Task: estimate the PET-OMat-S (machine-learned potential) result for tetragonal Co4FePt3 in I4/mmm.
Answer: unit cell volume 207.6 Å³, number of formula units Z 2 and volume per atom 12.98 Å³